We ran AM05 on BaAuGe₂ (space group #166) and found that its unit cell volume (hexagonal axes, Z = 3) is 289.3 Å³.

We ran DFT-PBE on FeCoPdB (space group I-4) and found that its unit cell volume (Z = 8) is 346.6 Å³.